monoclinic LaAu3Zn9 [C2/m]; DFT (r2SCAN); bare plasma frequency ωpl: 4.48 eV; Fermi velocity vF (rms): 5.63 ×10⁵ m/s; ρλ: 15.2 ×10⁻¹⁶ Ω m²; minimum plasma energy ħω_p: 4.08 eV; max. plasma freq.: 5.15 eV; product of bulk resistivity and mean free path (ρ0λ) along the optimal axis: 12.8 ×10⁻¹⁶ Ω m²
tetragonal BaAu6Sn2 [P4/mmm]; DFT (r2SCAN); bare plasma frequency ωpl: 4.65 eV; Fermi velocity vF (rms): 8.35 ×10⁵ m/s; ρλ: 19.6 ×10⁻¹⁶ Ω m²; minimum plasma energy ħω_p: 4.51 eV; max. plasma freq.: 4.71 eV; product of bulk resistivity and mean free path (ρ0λ) along the optimal axis: 19.0 ×10⁻¹⁶ Ω m²